Calculated properties

formula; symmetry; functional; electronic heat capacity coefficient γ [mJ/(mol K²)]
layered LiMoO2; R-3m; PBEsol+DMFT; 2.536